First-principles data

Within r2SCAN, trigonal PtMnSrO6 (No. 149) (absolute temperature 600 K) is found to have a frequency at which the normalised accumulated lattice thermal conductivity reaches 50% of 65 cm^-1 and a frequency at which the normalised accumulated lattice thermal conductivity reaches 90% of 192 cm^-1.
Within r2SCAN+U, monoclinic Al4CoB2O10 (No. 14) (absolute temperature 600 K) is found to have a frequency at which the normalised accumulated lattice thermal conductivity reaches 50% of 117 cm^-1 and a frequency at which the normalised accumulated lattice thermal conductivity reaches 90% of 365 cm^-1.